{"formula": "Cu2 La2 O11 Ra2 Ti2", "sg": "P4/mmm, No. 123", "xc": "r²SCAN+U", "n(La 5d) per atom summed over filled states": 1.1, "VBM-referenced center of mass of the occupied La 5d partial DOS [eV]": -2.83, "n(La 4f) per atom summed over filled states": 0.2, "VBM-referenced center of mass of the occupied La 4f partial DOS [eV]": -1.66, "n(Cu 3d) per atom summed over filled states": 9.2, "VBM-referenced center of mass of the occupied Cu 3d partial DOS [eV]": -3.62}
{"formula": "InZr2(PO4)3", "sg": "R-3c", "xc": "r²SCAN", "electron density-of-states effective mass [mₑ]": 11, "effective conduction band density of states (300 K) [cm^-3]": 9.3e+20, "energy of the next conduction band above the lowest one [eV]": 0.00, "mh [mₑ]": 12, "valence-band density-of-states effective mass [mₑ]": 13, "VB effective density of states at 300 K [cm^-3]": 1.2e+21}
{"formula": "O1 P2 Zr6", "sg": "C2/m, No. 12", "xc": "r²SCAN", "net spin moment [μB/atom]": 0.00}
{"formula": "Cr1 S2", "sg": "I-42d, No. 122", "case": "double counting: fixed, bands: r2scan, kelvin: 600", "xc": "r²SCAN+DMFT at 600 K with a fixed double counting", "relative DMFT spectral weight of the magnetic ions at the poorer gap edge (taken as 0 for no gap or a gap set by a wide band) [%]": 0.00}
{"formula": "Bi2 P2 Ta1 Ti3", "sg": "P3m1, No. 156", "xc": "SCAN+rVV10", "heat of formation [eV/atom]": -0.72}
{"formula": "B1 Ca2 H1 N2", "sg": "Pnma, No. 62", "xc": "r²SCAN", "electric field gradient Vzz at B [×10²¹ V/m²]": -3.50, "η of the EFG at B": 0.01, "magnitude of CQ(B) [MHz]": 3.43, "highest pure quadrupole resonance frequency of boron [MHz]": 1.72, "electric field gradient Vzz at H [×10²¹ V/m²]": 0.03, "η of the EFG at H": 0.90}
{"formula": "monoclinic CoSb2", "sg": "P21/c, No. 14", "xc": "HSE06+SOC", "undoped electrical conductivity over relaxation time along the best-conducting direction at 300 K [×10¹⁸ per Ω m s]": 57, "undoped electrical conductivity over relaxation time along the best-conducting direction at 600 K [×10¹⁸ per Ω m s]": 66, "undoped electrical conductivity over relaxation time along the best-conducting direction at 900 K [×10¹⁸ per Ω m s]": 77, "electrical conductivity divided by relaxation time (undoped, second-best conducting axis, 300 K) [×10¹⁸ per Ω m s]": 28, "electrical conductivity divided by relaxation time (undoped, second-best conducting axis, 600 K) [×10¹⁸ per Ω m s]": 37, "electrical conductivity divided by relaxation time (undoped, second-best conducting axis, 900 K) [×10¹⁸ per Ω m s]": 48}
{"formula": "Cd7ZnTe8", "sg": "F-43m", "case": "Ni on Zn's site", "xc": "HSE06", "(0/−) defect level above the top of the valence band [eV]": 1.03, "(0/−) defect level below the bottom of the conduction band [eV]": 0.57}
{"formula": "TaN", "sg": "P-62m", "xc": "G0W0@r²SCAN", "inelastic lifetime τ of 2 eV electrons in the G0W0 approximation [fs]": 16.3, "λ_IMFP of electrons at an energy of 2 eV (G0W0) [nm]": 6.0, "λ_IMFP of electrons at an energy of 5 eV (G0W0) [nm]": 1.2, "G0W0 hole lifetime at 2 eV [fs]": 19.3, "inelastic scattering length of holes at 2 eV in the G0W0 approximation [nm]": 6.0}
{"formula": "F4 Fe1 Sb1", "sg": "C2/m, No. 12", "xc": "r²SCAN+U", "volume per atom [Å³ per atom]": 17.0}
{"formula": "Ba2 Nb1 O6 Zr1", "sg": "Pmma, No. 51", "case": "2 + 2 superlattice", "xc": "SCAN+rVV10", "heat of formation [eV/atom]": -3.48}
{"formula": "CaVSi2O7", "sg": "C2", "xc": "r²SCAN+U", "single-crystal elastic constant C11 [GPa]": 318, "single-crystal elastic constant C12 [GPa]": 103, "single-crystal elastic constant C13 [GPa]": 120, "single-crystal elastic constant C22 [GPa]": 208, "single-crystal elastic constant C23 [GPa]": 124, "single-crystal elastic constant C33 [GPa]": 251}
{"formula": "Pt2 Ta1 Ti1", "sg": "Cmmm, No. 65", "xc": "r²SCAN", "single-crystal elastic constant C11 [GPa]": 421, "single-crystal elastic constant C12 [GPa]": 163, "single-crystal elastic constant C13 [GPa]": 88.2, "single-crystal elastic constant C22 [GPa]": 424, "single-crystal elastic constant C23 [GPa]": 165, "single-crystal elastic constant C33 [GPa]": 460}
{"formula": "Ge2 Pd1 Sc2", "sg": "C2/m, No. 12", "xc": "r²SCAN", "minimum palladium–germanium bond distance d_min [angstrom]": 2.46, "minimum scandium–germanium bond distance d_min [angstrom]": 2.78}
{"formula": "Co2 Ir1 Ti3", "sg": "P4/mmm, No. 123", "xc": "r²SCAN", "unscreened Drude plasma frequency ħω_p [eV]": 3.35, "smallest principal Drude plasma energy ħω_p [eV]": 2.30, "lowest volume plasmon energy Ep [eV]": 14.84, "solar absorptance at zero transmittance [%]": 47, "T_lum (film thickness 10 nm) [%]": 19, "width of the hyperbolic frequency range [eV]": 0.00}
{"formula": "CsCl-type LaCd", "xc": "r²SCAN", "remark": "metallic, and in good metals electrons carry most of the heat", "ratio of bulk modulus to shear modulus": 2.54, "longitudinal wave velocity [km s⁻¹]": 3.22, "shear-wave speed cs [km s⁻¹]": 1.63, "average sound velocity [km s⁻¹]": 1.83, "TD [K]": 175, "minimum phonon thermal conductivity [W m-1 K-1]": 0.37}
{"formula": "(1 0 1)-oriented rutile MnF2 surface", "case": "outermost layer F, subsurface Mn", "xc": "r²SCAN+U", "surface energy σ [J m⁻²]": 0.62}
{"formula": "Cl6 In1 Li1 Pa1", "sg": "P-31c, No. 163", "xc": "r²SCAN+rVV10", "heat of formation [eV/atom]": -1.95}
{"formula": "Al1 In1 Sb2", "sg": "I-42d, No. 122", "xc": "HSE06+SOC", "intrinsic Seebeck coefficient at 600 K [μV/K]": -543, "intrinsic Seebeck coefficient at 900 K [μV/K]": -355}
{"formula": "Ir1 S1 Si1", "sg": "P21/c, No. 14", "xc": "HSE06", "calculated E_gap [eV]": 1.81}
{"formula": "Ag2 B1 Ga1 O4", "sg": "I-4, No. 82", "xc": "r²SCAN", "remark": "signs depend on the cell's orientation", "electro-optic coefficient r63 [pm/V]": 3.99, "electro-optic coefficient r41 [pm/V]": 3.13, "electro-optic coefficient r13 [pm/V]": 1.40, "electro-optic coefficient r51 [pm/V]": 0.99}
{"formula": "S3 Se3 Si1 Y8", "sg": "R-3m, No. 166", "xc": "r²SCAN", "electric field gradient Vzz at Si [×10²¹ V/m²]": -0.04, "electric field gradient Vzz at Se [×10²¹ V/m²]": -3.66, "η of the EFG at Se": 0.49, "electric field gradient Vzz at S [×10²¹ V/m²]": -1.17, "η of the EFG at S": 0.56, "magnitude of CQ(S) [MHz]": 1.96}
{"formula": "Al2 Cu1 Yb1", "sg": "R-3m, No. 166", "xc": "r²SCAN", "electric field gradient Vzz at Al [×10²¹ V/m²]": -0.90, "η of the EFG at Al": 0.71, "magnitude of CQ(Al) [MHz]": 3.18, "highest pure quadrupole resonance frequency of aluminum [MHz]": 0.883}
{"formula": "Cd4 O5 Pb1", "sg": "I4/m, No. 87", "xc": "r²SCAN", "electron density-of-states effective mass [mₑ]": 2.5, "effective conduction band density of states (300 K) [cm^-3]": 9.7e+19, "energy of the next conduction band above the lowest one [eV]": 2.24, "mh [mₑ]": 0.59, "valence-band density-of-states effective mass [mₑ]": 2.9, "VB effective density of states at 300 K [cm^-3]": 1.2e+20}
{"formula": "Sn1 Ti3", "sg": "Pm-3m, No. 221", "case": "+1.6% biaxial strain in the (001) plane", "xc": "BEEF-vdW", "lowest optical-branch frequency at the BZ center (negative for an imaginary mode) [cm^-1]": 147.0}
{"formula": "Ba3MgRe2N6", "sg": "P-3m1", "xc": "r²SCAN", "formation energy relative to the convex hull [meV atom⁻¹]": 0.0, "cohesion energy [eV/atom]": 5.19, "D_calc [g/cc]": 6.42, "formation energy with SOC [eV/atom]": -0.880}
{"formula": "Li4 O12 Te3 V1", "sg": "P2, No. 3", "xc": "HSE06", "maximum absolute local magnetic moment on V (atomic-sphere integration) [μ_B]": 0.80}
{"formula": "HgInBiTe", "sg": "Cmmm", "xc": "r²SCAN+rVV10", "D_calc [g/cc]": 7.00, "formation energy ΔEcp relative to the most competing phases [meV atom⁻¹]": 197, "cohesion energy [eV/atom]": 2.14, "DOS at the Fermi level [per eV per atom]": 0.04}
{"formula": "Er4Rh7Ge6", "sg": "Im-3m", "xc": "r²SCAN", "remark": "metallic, and in good metals electrons carry most of the heat", "κe (Wiedemann–Franz, 300 K) [W m-1 K-1]": 15, "ratio of bulk modulus to shear modulus": 1.73, "longitudinal wave velocity [km s⁻¹]": 5.04, "shear-wave speed cs [km s⁻¹]": 2.88, "average sound velocity [km s⁻¹]": 3.20, "TD [K]": 372, "minimum phonon thermal conductivity [W m-1 K-1]": 0.92}
{"formula": "BaSb2O4", "sg": "C2/m", "xc": "r²SCAN+rVV10", "bulk modulus [GPa]": 20.2}
{"formula": "R3m MoS2(0001) on Pm-3m SrTiO3(100)", "xc": "r²SCAN+rVV10", "interface separation energy [J m⁻²]": 0.507, "minimum atom–atom distance between film and substrate [angstrom]": 2.85, "interface dipole [eV]": -0.163}
{"formula": "C26H34N8NiO6S2", "sg": "P-1, No. 2", "xc": "HSE06", "calculated min. direct gap [eV]": 2.85}